First-principles data

Within HSE06+SOC, Be2Ge2AsP3 in C2 is found to have a relaxation-time-normalized electrical conductivity of the undoped crystal along its most conductive axis at 900 K of 0.0012 ×10¹⁸ per Ω m s, an undoped electrical conductivity normalised by relaxation time τ (second principal axis, 900 K) of 0.0010 ×10¹⁸ per Ω m s and an intrinsic conductivity per relaxation time σ/τ at 900 K along the least conductive axis of 0.00065 ×10¹⁸ per Ω m s. Within r2SCAN+SOC, Sr2Mg2As3 in C2/m (remark: The undoped crystal's own electrons and holes change the coefficient by 10 μV/K or more up to 10¹⁸ per cm³ at 600 K and up to 10¹⁹ at 900 K, and the second set's often at heavier doping and lower temperature too. Those values hang on the gap, and on giving electrons and holes the same relaxation time. r2SCAN usually makes a gap too narrow. HSE06 gives these bands a gap of 1.00 eV) is found to have an undoped conductivity σ divided by scattering time τ at 600 K of 0.0083 ×10¹⁸ per Ω m s and an undoped conductivity σ divided by scattering time τ at 900 K of 0.12 ×10¹⁸ per Ω m s. Within r2SCAN+SOC, Mg2Rh5BeB2 in P4/mbm (remark: The undoped crystal's own electrons and holes change the coefficient by 10 μV/K or more up to 10²¹ per cm³ at 300 K, up to 10²¹ at 600 K and up to 10²¹ at 900 K, and the second set's often at heavier doping and lower temperature too. Those values hang on the overlap, and on giving electrons and holes the same relaxation time. r2SCAN can close a real gap) is found to have an intrinsic a-axis conductivity normalised by the relaxation time τ at room temperature of 210 ×10¹⁸ per Ω m s, an intrinsic a-axis conductivity normalised by the relaxation time τ at 600 K of 210 ×10¹⁸ per Ω m s, an intrinsic a-axis conductivity normalised by the relaxation time τ at 900 K of 210 ×10¹⁸ per Ω m s, a relaxation-time-normalized electrical conductivity of the undoped crystal parallel to the c axis at room temperature of 940 ×10¹⁸ per Ω m s, a relaxation-time-normalized electrical conductivity of the undoped crystal parallel to the c axis at 600 K of 940 ×10¹⁸ per Ω m s and a relaxation-time-normalized electrical conductivity of the undoped crystal parallel to the c axis at 900 K of 920 ×10¹⁸ per Ω m s. Within r2SCAN+SOC, Ca2Mg2As2O in I4/mmm, No. 139 is found to have an undoped conductivity σ divided by scattering time τ at 900 K of 0.0020 ×10¹⁸ per Ω m s.